Calculated properties

TbCuSO7H3 in Pnma by r²SCAN → local magnetic moment on Cu excluding 4f moments 0.70 Bohr magnetons